NbHTeS (space group R3m, No. 160) by r2SCAN+rVV10 => absolute value of eQV_zz/h at the hydrogen nucleus 0.045 MHz, highest NQR transition frequency for H 0.034 MHz, V_zz at the Te nucleus -7.49 ×10²¹ V/m², electric field gradient asymmetry η at the tellurium nucleus 0.00, V_zz at the S nucleus -2.16 ×10²¹ V/m², electric field gradient asymmetry η at the sulfur nucleus 0.00